Simulation summary

* Rb2ThSnS4 in P2/m, Na substituting for Rb (site 2 of 2), 1 in 8: DFT-r2SCAN (remark: doubtful: the result may have an error that comes from the set-up or the analysis) mean distance from the doped site to its 6 nearest neighbours 3.369 Å
* Hf1 Re6 Zn2 Zr3 in #156: DFT-r2SCAN volume 16.9 Å³ per atom
* C$_{10}$H$_{10}$N$_{12}$NiO$_{2}$ in #14: r2SCAN+rVV10 hole mass (along b) 5.6 m_e, hole mass (at 20° from a) 10 m_e
* B8 O1 in #6: r2SCAN shifted to the HSE06 gap onset of direct absorption at 1 per μm 3.62 eV, computed onset above band gap 0.75 eV, onset of direct absorption at 10 per μm 4.64 eV, direct absorption at 589 nm 0.00 per μm, efficiency of an ideal solar cell 0.5 μm thick by direct absorption 1.1 %